Computed values

DFT (r2SCAN) predicts that NaPdAl<sub>4</sub>As<sub>2</sub> in R-3m, no. 166 has a unit cell volume (hexagonal axes, 24 atoms) of 478.3 Å³.

DFT (r2SCAN) gives Lu2Co7Pd5 in I4/mmm a unit cell volume of 782.3 Å³, a number of formula units Z of 4 and a volume per atom of 13.97 Å³.

DFT (PBE) predicts that zinc-blende CdS in F-43m has a unit cell volume of 208.2 Å³, a number of atoms in the cell of 8 and a volume per atom of 26.02 Å³.

DFT (PBEsol) gives Mg<sub>5</sub>S<sub>4</sub>Te in R-3m, no. 166 a unit cell volume (hexagonal axes) of 568.3 Å³ and a number of atoms in the cell of 30.

DFT (r2SCAN) predicts that Cs2ScBiTe4 in P2/m has a unit cell volume (Z = 1) of 311.7 Å³.

DFT (r2SCAN) predicts that Ho<sub>10</sub>Mn<sub>13</sub>C<sub>18</sub> in I-43m, no. 217 has a unit cell volume (82 atoms) of 1032 Å³.

MACE-MPA-0 (machine-learned potential) predicts that PbSi<sub>6</sub>CGe<sub>6</sub> in R3m, no. 160 has a unit cell volume (hexagonal axes, Z = 3) of 896.2 Å³ and a volume per atom of 21.34 Å³.

DFT (r2SCAN) gives CaAl<sub>2</sub>N<sub>2</sub> in P6<sub>3</sub>/mmc, no. 194 a unit cell volume of 128.4 Å³ and a number of formula units Z of 2.

hybrid DFT (HSE06) gives Ca<sub>2</sub>RhCuGa in Imm2, no. 44 a unit cell volume of 210.5 Å³ and a number of formula units Z of 2.

DFT (PBEsol) predicts that LiAgCl<sub>2</sub> in R-3m, no. 166 has a unit cell volume (hexagonal axes) of 221.2 Å³ and a number of atoms in the cell of 12.

DFT (PBEsol) predicts that sodium monouranate in Cmmm, no. 65 has a unit cell volume of 227.3 Å³ and a number of formula units Z of 2.

r2SCANh predicts that LiFeS<sub>2</sub> in R3m, no. 160 has a unit cell volume (hexagonal axes) of 239.6 Å³ and a number of atoms in the cell of 12.

PET-OMat-S+D3(BJ) (machine-learned potential) predicts that AlInN2 in P-4m2 has a unit cell volume of 51.37 Å³, a number of atoms in the cell of 4 and a volume per atom of 12.84 Å³.

PET-MAD-S 1.6+D3(BJ) (machine-learned potential) gives InGaSb<sub>2</sub> in Cm, no. 8 a unit cell volume of 251.4 Å³ and a number of formula units Z of 2.

PET-OMAD-S (machine-learned potential) predicts that AgCuIn<sub>2</sub>Se<sub>4</sub> in I-4, no. 82 has a unit cell volume of 410.4 Å³ and a number of formula units Z of 2.

DFT (PBEsol) predicts that Pb<sub>2</sub>Cd<sub>3</sub>S<sub>4</sub>Se in Imm2, no. 44 has a unit cell volume (Z = 2) of 580.7 Å³ and a volume per atom of 29.04 Å³.

r2SCAN-L gives Pb2TeSe in Pmma a unit cell volume (8 atoms) of 263.7 Å³.

DFT (r2SCAN) gives L10 VIr in P4/mmm, no. 123 a unit cell volume of 27.46 Å³ and a number of atoms in the cell of 2.

DFT-LDA predicts that AuAlCl<sub>4</sub> in R-3m, no. 166 has a unit cell volume (hexagonal axes, 18 atoms) of 354.7 Å³ and a volume per atom of 19.71 Å³.

r2SCAN+D4 predicts that Ir<sub>2</sub>TeBr<sub>5</sub> in P-1, no. 2 has a unit cell volume (16 atoms) of 419.7 Å³.

DFT (PBEsol) gives La<sub>2</sub>TeSeF<sub>2</sub> in Amm2, no. 38 a unit cell volume (Z = 2) of 264.2 Å³.

DFT (r2SCAN) predicts that YRu<sub>2</sub>Zn<sub>2</sub>C in P4/mmm, no. 123 has a unit cell volume (6 atoms) of 89.73 Å³.

DFT (PBEsol) gives Sn<sub>3</sub>Si<sub>11</sub> in I-4m2, no. 119 a unit cell volume (28 atoms) of 636.8 Å³.

r2SCAN+U predicts that Li3Fe3Mo2O12 in I-4m2 has a unit cell volume (Z = 2) of 427.6 Å³.